DFT results

B₃H₂Na₃O₇ (Pnma, No. 62) was studied in HSE06, where its computed smallest direct gap equals 6.46 eV and its computed E_g (with SOC) equals 6.41 eV.
Within HSE06, O₁₂Sc₆U (R3̄, No. 148) is found to have a computed smallest direct gap of 3.98 eV, a computed E_g (with SOC) of 3.63 eV and a computed smallest direct gap including spin–orbit coupling (SOC) of 3.69 eV.
Within HSE06, C₁₈H₁₅N₅O (P1̄, No. 2) is found to have a computed smallest direct gap of 3.40 eV and a computed E_g (with SOC) of 3.35 eV.
H₄HgO₆Te (Pna2₁, No. 33) was studied in HSE06, where its computed smallest direct gap equals 4.03 eV, its computed E_g (with SOC) equals 3.99 eV and its computed smallest direct gap including spin–orbit coupling (SOC) equals 4.00 eV.
Cl₆PuRbSr (P3̄1c, No. 163) was studied in r2SCAN+rVV10, where its computed smallest direct gap equals 1.13 eV and its computed E_g (with SOC) equals 0.98 eV.
Within r2SCAN, Cu₃O₆Sc (P6₃mc, No. 186) is found to have a computed smallest direct gap of 1.04 eV.
Within HSE06, Zn2NI (Pnma) is found to have a computed smallest direct gap of 2.99 eV, a computed E_g (with SOC) of 2.77 eV and a computed smallest direct gap including spin–orbit coupling (SOC) of 2.85 eV.
Al₁₂B₄FeMg₃O₃₆Si₄ (Pm, No. 6) was studied in HSE06, where its computed smallest direct gap equals 3.94 eV.
Br₄Cl₂Cs₂Sn (C2/m, No. 12) was studied in r2SCAN+rVV10, where its computed smallest direct gap equals 2.09 eV and its computed E_g (with SOC) equals 2.04 eV.
MgS₂ (Pa3̄, No. 205) was studied in HSE06, where its computed smallest direct gap equals 3.79 eV.
Within HSE06, Ac2RuO5 (I4/m) is found to have a computed smallest direct gap of 2.49 eV.
Ba₂CoNbO₆ (I4/mmm, No. 139) was studied in r2SCAN, where its computed smallest direct gap equals 0.63 eV.
Within HSE06, Ba4Si3Br2 (P21/c) is found to have a computed smallest direct gap of 0.74 eV and a computed E_g (with SOC) of 0.70 eV.
Within HSE06, Zn2OS (I-42d) is found to have a computed smallest direct gap of 2.56 eV.
O₁₆Sr₂Ti₇ (R3̄, No. 148) was studied in HSE06, where its computed smallest direct gap equals 4.22 eV and its computed E_g (with SOC) equals 4.16 eV.
Within HSE06, Sb4O5I2 (P21/c) is found to have a computed smallest direct gap of 3.02 eV.
Within HSE06, SSc₂Se₂ (Fddd, No. 70) is found to have a computed smallest direct gap of 1.55 eV.
RaCoO2Br (Cmcm) was studied in r2SCAN+U, where its computed smallest direct gap equals 2.19 eV and its computed E_g (with SOC) equals 2.19 eV.
Within HSE06, BCuHg₂Se₄ (I4̄, No. 82) is found to have a computed smallest direct gap of 0.76 eV, a computed E_g (with SOC) of 0.67 eV, a theoretical density of 7.30 g/cc and a ΔE vs. competing phases of 25 meV per atom.
LaO₆TaTi (Pna2₁, No. 33) was studied in HSE06, where its computed smallest direct gap equals 4.59 eV.
Al₂SiTe (I4̄2d, No. 122) was studied in HSE06, where its computed smallest direct gap equals 1.59 eV, its computed E_g (with SOC) equals 1.47 eV, its theoretical density equals 3.30 g/cc and its ΔE vs. competing phases equals 36 meV per atom.
Within HSE06, Cd3Al2Ge3O12 (Ia-3d) is found to have a computed smallest direct gap of 4.25 eV and a computed E_g (with SOC) of 4.17 eV.
Lu₁₁O₂₄Y₅ (C2, No. 5) was studied in r2SCAN, where its computed smallest direct gap equals 4.34 eV.
Within HSE06, CsInP2S7 (C2) is found to have a computed smallest direct gap of 3.25 eV, a computed E_g (with SOC) of 3.24 eV, a theoretical density of 2.82 g/cc and a ΔE vs. competing phases of -16 meV per atom.